First-principles data

Within DD-RSH-CAM, Ga replacing Dy in Dy2 O3 (Ia-3) (site 8a at 0 0 0) (remark: 4f levels left out) is found to have a (2+/0) thermodynamic transition level above the valence band edge of 2.06 eV, a (2+/0) thermodynamic transition level below the conduction band edge of 4.85 eV, a (0/2-) thermodynamic transition level above the valence band edge of 5.55 eV and a (0/2-) thermodynamic transition level below the conduction band edge of 1.36 eV.

Au1 Pu1 Rb1 Te3 (Cmcm) was studied in r2SCAN+rVV10, where its heat of formation equals -0.99 eV atom⁻¹.

Within r²SCAN, Ca1 N4 Sr2 W1 (Pmn21) is found to have an ε_inf of 4.63, a lattice contribution to the static dielectric constant of 5.49, a n of 2.15, a birefringence magnitude of 0.037, an optical reflectivity at photon energies below Eg of 0.134 and a high-frequency polarizability α∞ of 19.4 Å³ per formula unit.

Within r²SCAN, Pt1 Sb1 Si1 (Pbca) is found to have an incompressibility of 135 GPa.

Within HSE03, Cr1 V8(100) (I4/mmm) (4.4 Å film) is found to have a DOS near EF (about ±0.2 eV) of 0.714 states/eV per atom.

BaPb2S3 (Immm) was studied in HSE06, where its calculated lowest direct bandgap equals 2.24 eV, its calculated fundamental gap including spin–orbit effects equals 1.48 eV and its calculated smallest direct gap including spin–orbit coupling (SOC) equals 1.48 eV.

Fe6 Hf5 Ta1 (Cmmm) was studied in r2SCAN + spin-orbit coupling, where its magnetocrystalline anisotropy energy per unit volume equals 2.29 MJ/m³ and its E_MAE equals 0.43 meV per magnetic atom.

Within HSE06, Fe1 Ni1 O8 P2 (P21/m) is found to have a magnitude of the largest Fe magnetic moment within atomic spheres of 4.03 Bohr magnetons and a magnitude of the largest Ni magnetic moment within atomic spheres of 1.09 Bohr magnetons.